Simulation summary

DFT-r2SCAN predicts that the cesium holmium thulium oxide Cs2HoTmO4 (P-3m1) has a formation energy of -2.94 eV/atom. DFT-r2SCAN predicts that intermetallic YSc2Ru (Immm) has a field gradient Vzz (Y) of -7.46 ×10²¹ V/m², a field gradient's asymmetry (Y) of 0.35, a field gradient Vzz (Sc) of 3.29 ×10²¹ V/m², a field gradient's asymmetry (Sc) of 0.10, a quadrupole coupling size (Sc) of 17.5 MHz and a highest NQR line (Sc) of 3.74 MHz. r2SCAN+DMFT at 600 K with a fixed double counting gives intermetallic Mn2Co2Al3 (I4/mmm) (double counting: fixed, kelvin: 600) a magnetic ions' share of the states at the poorer edge of the gap by DMFT, taken as 0 if there is no gap or a wide band sets it of 0.00 %. r2SCAN and r2SCAN+rVV10 predicts that rhombohedral germanium telluride has a highest polar longitudinal frequency of 169 cm-1.